r²SCAN+rVV10 run on CaMgS2 (Fd-3m) finished: minimum eigenvalue of the hole effective-mass tensor = 1.10 m_e, effective hole mass mh* along the direction of largest mass = 1.10 m_e, absolute VBM offset between spin channels = 0.00 eV, splitting between the top two valence bands at the VBM = 0.00 eV